Simulation summary

r²SCAN predicts that beta1-NdMg3 has a mean interband ε2 from 800 to 2500 nm of 21. r²SCAN gives Sc4Pd15Sn (space group P4/mmm) a mean interband ε2 from 800 to 2500 nm of 22. r²SCAN predicts that Ag9 Ga1 Zn2 (space group P4/mmm, no. 123) has a mean interband ε2 from 800 to 2500 nm of 26. r2SCAN+rVV10 gives Bi2 Zr1 (space group I4/mcm, no. 140) a mean interband ε2 from 800 to 2500 nm of 34. r²SCAN predicts that Ag1 Ca2 Pt3 Zn4 (space group P-4m2, no. 115) has a mean interband ε2 from 800 to 2500 nm of 47. r²SCAN gives hexagonal Laves phase ScFe2 (space group P63/mmc, no. 194) a mean interband ε2 from 800 to 2500 nm of 39. r²SCAN predicts that Hf4 Mn1 (space group I4/m, no. 87) has a mean interband ε2 from 800 to 2500 nm of 38. r²SCAN gives Fe3 Sn1 Ta2 (space group P63/mmc, no. 194) a mean interband ε2 from 800 to 2500 nm of 47.